Calculated properties

Y2Pd2Ga (space group Immm) | DFT-r2SCAN | average Bader volume of Y: 16.3 Å3 | average Bader volume of Pd: 24.4 Å3 | average Bader volume of Ga: 22.1 Å3
AgB2S4O16 (space group P-1) | DFT-r2SCAN | average Bader volume of Ag: 15.6 Å3 | average Bader volume of B: 1.1 Å3 | average Bader volume of S: 3.6 Å3 | average Bader volume of O: 15.5 Å3
BiCu3Ni4O12 (bismuth copper nickel oxide) (space group #204) | r²SCAN+U | average Bader volume of Bi: 14.4 Å3 | average Bader volume of Cu: 8.7 Å3 | average Bader volume of Ni: 7.2 Å3 | average Bader volume of O: 10.0 Å3
Ba5Nb3O3F20 (space group #176) | DFT-r2SCAN | average Bader volume of Ba: 23.2 Å3 | average Bader volume of Nb: 8.7 Å3 | average Bader volume of O: 16.8 Å3 | average Bader volume of F: 14.3 Å3
V4SnC2P (space group P-6m2) | DFT-r2SCAN | average Bader volume of V: 9.0 Å3 | average Bader volume of Sn: 22.7 Å3 | average Bader volume of C: 11.3 Å3 | average Bader volume of P: 16.6 Å3
Ta-Cu-Au compound TaCuAu4 (space group #123) | DFT-r2SCAN | average Bader volume of Ta: 14.1 Å3 | average Bader volume of Cu: 10.8 Å3 | average Bader volume of Au: 18.5 Å3
Ta4V2Ge3C3 (space group C2/c) | DFT-r2SCAN | average Bader volume of Ta: 12.8 Å3 | average Bader volume of V: 9.2 Å3 | average Bader volume of Ge: 19.0 Å3 | average Bader volume of C: 11.3 Å3
CsSr2UO5 (cesium strontium uranium oxide) (space group #71) | r²SCAN+U | average Bader volume of Cs: 33.4 Å3 | average Bader volume of Sr: 17.9 Å3 | average Bader volume of U: 15.0 Å3 | average Bader volume of O: 16.4 Å3
Ba-Ca compound BaCa5 (space group #123) | DFT-r2SCAN | average Bader volume of Ba: 45.3 Å3 | average Bader volume of Ca: 46.9 Å3
CdMnO2Cl (space group P21/m) | r²SCAN+U | average Bader volume of Cd: 16.2 Å3 | average Bader volume of Mn: 10.2 Å3 | average Bader volume of O: 14.4 Å3 | average Bader volume of Cl: 29.2 Å3
Ac2Al2Ge (actinium aluminum germanide) (space group #63) | DFT-r2SCAN | average Bader volume of Ac: 29.6 Å3 | average Bader volume of Al: 23.8 Å3 | average Bader volume of Ge: 35.3 Å3
C3H4KN7O (space group #4) | r²SCAN+rVV10 | average Bader volume of K: 19.5 Å3 | average Bader volume of C: 7.1 Å3 | average Bader volume of O: 19.7 Å3 | average Bader volume of N: 13.9 Å3 | average Bader volume of H: 2.8 Å3
La4CoPd (space group C2/c) | DFT-r2SCAN | average Bader volume of La: 28.7 Å3 | average Bader volume of Co: 22.5 Å3 | average Bader volume of Pd: 34.5 Å3
C17H17N3OS (space group #2) | r²SCAN+rVV10 | average Bader volume of C: 10.0 Å3 | average Bader volume of H: 6.4 Å3 | average Bader volume of O: 17.3 Å3 | average Bader volume of N: 11.8 Å3 | average Bader volume of S: 26.7 Å3
Cs2HgPu3O12 (cesium mercury plutonium oxide) (space group #2) | r²SCAN+U | average Bader volume of Cs: 38.6 Å3 | average Bader volume of Hg: 20.1 Å3 | average Bader volume of Pu: 13.6 Å3 | average Bader volume of O: 15.8 Å3
Cs2Ac2HfSe6 (cesium actinium hafnium selenide) (space group #12) | r²SCAN+rVV10 | average Bader volume of Cs: 39.7 Å3 | average Bader volume of Ac: 26.1 Å3 | average Bader volume of Hf: 13.7 Å3 | average Bader volume of Se: 40.2 Å3
CuFeCrSe4 (copper iron chromium selenide) (space group #91) | DFT-r2SCAN | average Bader volume of Cu: 14.9 Å3 | average Bader volume of Fe: 10.5 Å3 | average Bader volume of Cr: 10.5 Å3 | average Bader volume of Se: 25.0 Å3
Cs2RbLaF6 (cesium rubidium lanthanum fluoride) (space group #14) | DFT-r2SCAN | average Bader volume of Cs: 38.2 Å3 | average Bader volume of Rb: 26.3 Å3 | average Bader volume of La: 19.0 Å3 | average Bader volume of F: 19.3 Å3
C5H6N4OS (space group #15) | r²SCAN+rVV10 | average Bader volume of C: 8.0 Å3 | average Bader volume of H: 3.3 Å3 | average Bader volume of O: 20.4 Å3 | average Bader volume of N: 14.5 Å3 | average Bader volume of S: 31.3 Å3
Ti2VZnC (space group P4/mmm) | DFT-r2SCAN | average Bader volume of Ti: 10.8 Å3 | average Bader volume of V: 12.4 Å3 | average Bader volume of Zn: 21.7 Å3 | average Bader volume of C: 13.1 Å3
Ca-Au-Ga compound Ca2Au7Ga (space group #115) | DFT-r2SCAN | average Bader volume of Ca: 13.8 Å3 | average Bader volume of Au: 23.8 Å3 | average Bader volume of Ga: 15.3 Å3
PbCdI4 (lead cadmium iodide) (space group #12) | r²SCAN+rVV10 | average Bader volume of Pb: 26.4 Å3 | average Bader volume of Cd: 19.1 Å3 | average Bader volume of I: 47.3 Å3
Y-Ru-In compound Y6RuIn2 (space group #25) | DFT-r2SCAN | average Bader volume of Y: 20.5 Å3 | average Bader volume of Ru: 40.3 Å3 | average Bader volume of In: 43.8 Å3
FeNiPt (space group Cc) | DFT-r2SCAN | average Bader volume of Fe: 10.1 Å3 | average Bader volume of Ni: 11.0 Å3 | average Bader volume of Pt: 17.4 Å3